At the DFT (r2SCAN) level, MnZn2CuSe4 in I-42m, No. 121 shows a mean on site force constant (Cu) of 79 N/m, a mean on site force constant (Zn) of 93 N/m, a mean on site force constant (Mn) of 117 N/m and a mean on site force constant (Se) of 126 N/m.
According to DFT (r2SCAN), V2AgTlO6 in C2/c, No. 15 has a mean on site force constant (Tl) of 35 N/m, a mean on site force constant (Ag) of 48 N/m, a mean on site force constant (V) of 744 N/m and a mean on site force constant (O) of 231 N/m.
According to DFT (r2SCAN), La2ScSbO7 in Imma has a mean on site force constant (La) of 202 N/m, a mean on site force constant (Sc) of 217 N/m, a mean on site force constant (Sb) of 553 N/m and a mean on site force constant (O) of 181 N/m.
According to r2SCAN+rVV10, Rb3KTl2Cl6 in C2/m has a mean on site force constant (Rb) of 36 N/m, a mean on site force constant (K) of 32 N/m, a mean on site force constant (Tl) of 27 N/m and a mean on site force constant (Cl) of 30 N/m.
According to r2SCAN+U, K2Mn(SO4)2·2H2O in P-1, No. 2 has a mean on site force constant (K) of 41 N/m, a mean on site force constant (Mn) of 141 N/m, a mean on site force constant (H) of 264 N/m, a mean on site force constant (S) of 1227 N/m and a mean on site force constant (O) of 392 N/m.
At the DFT (r2SCAN) level, LaLiS2 in P21/c, No. 14 shows a mean on site force constant (Li) of 49 N/m, a mean on site force constant (La) of 119 N/m and a mean on site force constant (S) of 91 N/m.
According to DFT (r2SCAN), SnBi2CaO8 in Cmmm, No. 65 has a mean on site force constant (Ca) of 181 N/m, a mean on site force constant (Bi) of 406 N/m, a mean on site force constant (Sn) of 354 N/m and a mean on site force constant (O) of 184 N/m.
At the DFT (r2SCAN) level, Fe3Y in P63/mmc, No. 194 shows a mean on site force constant (Y) of 121 N/m and a mean on site force constant (Fe) of 113 N/m.
According to r2SCAN+U, VBaOF4 in Fdd2, No. 43 has a mean on site force constant (Ba) of 84 N/m, a mean on site force constant (V) of 580 N/m, a mean on site force constant (O) of 285 N/m and a mean on site force constant (F) of 114 N/m.
According to DFT (r2SCAN), Ca3N2 in R-3c, No. 167 has a mean on site force constant (Ca) of 122 N/m and a mean on site force constant (N) of 112 N/m.
According to DFT (r2SCAN), α-cristobalite GeO2 in P41212, No. 92 has a mean on site force constant (Ge) of 608 N/m and a mean on site force constant (O) of 315 N/m.
According to r2SCAN+rVV10, MgBa2Sb2 in Ibam, No. 72 has a mean on site force constant (Ba) of 50 N/m, a mean on site force constant (Mg) of 77 N/m and a mean on site force constant (Sb) of 71 N/m.
At the DFT (r2SCAN) level, rhombohedral TaAgO3 in R3c, No. 161 shows a mean on site force constant (Ag) of 54 N/m, a mean on site force constant (Ta) of 389 N/m and a mean on site force constant (O) of 192 N/m.
According to DFT (r2SCAN), Ni2TaGa in Fm-3m has a mean on site force constant (Ni) of 77 N/m, a mean on site force constant (Ta) of 209 N/m and a mean on site force constant (Ga) of 136 N/m.
At the r2SCAN+rVV10 level, CsCl-type USb shows a mean on site force constant (U) of 100 N/m and a mean on site force constant (Sb) of 98 N/m.
At the DFT (r2SCAN) level, ScAsO4 in Cmcm shows a mean on site force constant (Sc) of 231 N/m, a mean on site force constant (As) of 792 N/m and a mean on site force constant (O) of 270 N/m.
According to r2SCAN+rVV10, matlockite-type BaIF has a mean on site force constant (Ba) of 83 N/m, a mean on site force constant (I) of 45 N/m and a mean on site force constant (F) of 52 N/m.
At the DFT (r2SCAN) level, HfS2 in P21/m shows a mean on site force constant (Hf) of 194 N/m and a mean on site force constant (S) of 143 N/m.
At the DFT (r2SCAN) level, Cu2LiAsS4 in I-42m, No. 121 shows a mean on site force constant (Li) of 43 N/m, a mean on site force constant (Cu) of 66 N/m, a mean on site force constant (As) of 253 N/m and a mean on site force constant (S) of 136 N/m.
At the DFT (r2SCAN) level, ZnH2Se2O8 in P21/c, No. 14 shows a mean on site force constant (Zn) of 129 N/m, a mean on site force constant (H) of 217 N/m, a mean on site force constant (Se) of 946 N/m and a mean on site force constant (O) of 306 N/m.
According to DFT (r2SCAN), Ba2NdRuO6 in C2/m has a mean on site force constant (Ba) of 78 N/m, a mean on site force constant (Nd) of 244 N/m, a mean on site force constant (Ru) of 538 N/m and a mean on site force constant (O) of 158 N/m.
At the DFT (r2SCAN) level, SrS in Pm-3m shows a mean on site force constant (Sr) of 61 N/m and a mean on site force constant (S) of 66 N/m.
According to DFT (r2SCAN), BeKP3O9 in P212121, No. 19 has a mean on site force constant (K) of 31 N/m, a mean on site force constant (Be) of 257 N/m, a mean on site force constant (P) of 1061 N/m and a mean on site force constant (O) of 411 N/m.
According to r2SCAN+rVV10, PdSiSe3 in C2/m, No. 12 has a mean on site force constant (Pd) of 176 N/m, a mean on site force constant (Si) of 237 N/m and a mean on site force constant (Se) of 154 N/m.